| compound | symmetry | theory | remark | result |
|---|---|---|---|---|
| SrVO3 | P21/m | PBEsol | - | magnetic moment per formula unit 1.0 μB |
| Cs2MoOF5 | I4mm | WC | another spin order may be lower | net magnetic moment 1.00 μB/formula unit |
| PrOs4Si2 | Cmmm, orthorhombic | PBE | 4f moments left out | total magnetic moment 0.00 μB per formula unit |
| L12 MnPt3 | Pm-3m | r2SCAN+rVV10 | - | magnetic moment 4.61 μB per formula unit |
| ThRhSn | P-62m, hexagonal | r²SCAN | - | magnetic moment 0.00 μB per formula unit |
| Zr2VCoH6 | Amm2 | PBE | another spin order may be lower | net magnetic moment 1.31 μB/formula unit |
| MnFePd2 | I-4m2, tetragonal | PBE | not the ground state | magnetic moment 7.6 μB/formula unit |
| Ba6RhAu3 | P21/c | r²SCAN | - | magnetic moment 0.00 μB/formula unit |